First-principles data

Q: What does r²SCAN with HSE06 band edges give for H in an interstitial position in Sr6CaZr(BO3)6 (R-3) (growth conditions most conducive to defect formation)?
A: The ΔH_f (E_F = E_VBM + E_g/2) is 1.35 eV.

Task: estimate the r²SCAN with HSE06 band edges result for a Mg substitutional on Bi in Bi2O2(SO4) (C2/c) (growth conditions most conducive to defect formation).
Answer: ΔH_f (E_F = E_VBM + E_g/2) 0.62 eV

Q: What does r²SCAN+rVV10 with HSE06 band edges give for a vacant Te site in Mg2TeSe (I-42d) (growth conditions most conducive to defect formation) (remark: further charges may be stable)?
A: The ΔH_f (E_F = E_VBM + E_g/2) is 1.77 eV.

Task: estimate the r²SCAN+rVV10 with HSE06 band edges result for interstitial H in Ba2Sr3As4 (P21/c) (in the growth that favours it most) (remark: further charges may be stable).
Answer: ΔH_f (E_F = E_VBM + E_g/2) 0.74 eV

Q: What does r²SCAN+rVV10 with HSE06 band edges give for a K substitutional on Ba in BaGa2Se4 (Cccm) (growth conditions most conducive to defect formation) (remark: further charges may be stable)?
A: The ΔH_f (E_F = E_VBM + E_g/2) is -0.10 eV.

Q: What does r²SCAN+rVV10 with HSE06 band edges give for antisite Sn on the Mg sublattice in Mg2SnSiAs4 (I-4) (2a site (0, 0, 0), most favorable growth conditions for the defect)?
A: The ΔH_f (E_F = E_VBM + E_g/2) is 0.82 eV.

Task: estimate the r²SCAN with HSE06 band edges result for H in an interstitial position in Tb3Cu3Sb4 (I-43d) (growth conditions most conducive to defect formation).
Answer: ΔH_f (E_F = E_VBM + E_g/2) 1.43 eV

Q: What does r²SCAN+rVV10 with HSE06 band edges give for Li on Cd's site in MgCdSn2As4 (I-4) (in the growth that favours it most)?
A: The ΔH_f (E_F = E_VBM + E_g/2) is 0.55 eV.

Q: What does r²SCAN+rVV10 with HSE06 band edges give for antisite As on the Ag sublattice in Rb2AgAs3Se6 (P2_1/c) (growth conditions most conducive to defect formation) (remark: further charges may be stable)?
A: The ΔH_f (E_F = E_VBM + E_g/2) is 1.12 eV.

Task: estimate the r²SCAN+rVV10 with HSE06 band edges result for antisite Hg on the Zn sublattice in HgZnSe2 (Pna2_1) (growth conditions most conducive to defect formation).
Answer: ΔH_f (E_F = E_VBM + E_g/2) 0.19 eV

Task: estimate the r²SCAN with HSE06 band edges result for an Al substitutional on Hf in BaHfN2 (P4/nmm) (growth conditions most conducive to defect formation).
Answer: ΔH_f (E_F = E_VBM + E_g/2) 1.74 eV

Task: estimate the r²SCAN with HSE06 band edges result for a vacant O site in K2Na4Be2O5 (P4_2/mnm) (2a site (0, 0, 0), most favorable growth conditions for the defect) (remark: further charges may be stable).
Answer: ΔH_f (E_F = E_VBM + E_g/2) 1.35 eV

Task: estimate the r²SCAN with HSE06 band edges result for Al on Mg's site in MgSnO3 (R3c) (in the growth that favours it most).
Answer: ΔH_f (E_F = E_VBM + E_g/2) -0.80 eV

Q: What does r²SCAN with HSE06 band edges give for a vacant N site in Sr2CaBN3 (P4/mmm) (1a site (0, 0, 0), most favorable growth conditions for the defect) (remark: further charges may be stable)?
A: The ΔH_f (E_F = E_VBM + E_g/2) is -0.29 eV.

Q: What does r²SCAN with HSE06 band edges give for a vacant In site in InGaO3 II (growth conditions most conducive to defect formation)?
A: The ΔH_f (E_F = E_VBM + E_g/2) is 6.29 eV.

Q: What does r²SCAN+rVV10 with HSE06 band edges give for H in an interstitial position in CdI2-type NiO2 (μ_i fixed by the host's decomposition phases) (remark: further charges may be stable)?
A: The ΔH_f (E_F = E_VBM + E_g/2) is -0.05 eV.

Q: What does r²SCAN+rVV10 with HSE06 band edges give for F on S's site in Ga2TeS2 (I41md) (in the growth that favours it most)?
A: The ΔH_f (E_F = E_VBM + E_g/2) is 1.59 eV.

Q: What does r²SCAN+rVV10 with HSE06 band edges give for an I substitutional on Te in CsAg5Te3 (P4_2/mnm) (Wyckoff 4f, x = 0.4, y = 0.4, z = 0, most favourable chemical potentials for this defect)?
A: The ΔH_f (E_F = E_VBM + E_g/2) is 0.76 eV.

Task: estimate the r²SCAN+rVV10 with HSE06 band edges result for antisite Te on the Cd sublattice in HgCdTe2 (P3m1) (growth conditions most conducive to defect formation) (remark: further charges may be stable).
Answer: ΔH_f (E_F = E_VBM + E_g/2) 1.25 eV

Task: estimate the r²SCAN with HSE06 band edges result for a Mg substitutional on Cu in CuGa2AsS2 (I-4m2) (growth conditions most conducive to defect formation).
Answer: ΔH_f (E_F = E_VBM + E_g/2) 0.18 eV

Task: estimate the r²SCAN with HSE06 band edges result for a Zn interstitial in α-BaZn2As2 (growth conditions most conducive to defect formation) (remark: further charges may be stable).
Answer: ΔH_f (E_F = E_VBM + E_g/2) 1.99 eV

Task: estimate the r²SCAN+rVV10 with HSE06 band edges result for a F substitutional on Te in SbSiTe3 (R-3) (growth conditions most conducive to defect formation).
Answer: ΔH_f (E_F = E_VBM + E_g/2) 1.38 eV

Task: estimate the r²SCAN with HSE06 band edges result for antisite Ca on the Sr sublattice in Sr5CaAl2O8F2 (Fmm2) (defect on 8d at 0.17, 0, 0.34, under the growth conditions where it forms most easily).
Answer: ΔH_f (E_F = E_VBM + E_g/2) 0.07 eV

Task: estimate the r²SCAN with HSE06 band edges result for a vacant Si site in BeSiAsP (I2_12_12_1) (growth conditions most conducive to defect formation) (remark: further charges may be stable).
Answer: ΔH_f (E_F = E_VBM + E_g/2) 2.47 eV